Computed values

Ni2CuSn (space group Pmmn) / DFT-r2SCAN / density of states within about 0.2 eV of the Fermi level 0.493 states/eV per atom / energy relative to the Fm-3m structure -6.28 meV/atom
monoclinic Na2MnNpCl8 (space group P2/m, No. 10) / r2SCAN+U / net moment 0.67 μB per atom